DFT results

r2SCAN meta-GGA run on Ir2RbAs2 (space group #139) finished: product of λ and the phonons' mean square energy in r2SCAN = 78 meV², logarithmic mean energy of the phonons that couple = 13.2 meV